Computed values

We ran r²SCAN on BaCaMgAl [F-43m] and found that its DOS at the Fermi level is 0.77 per eV per atom.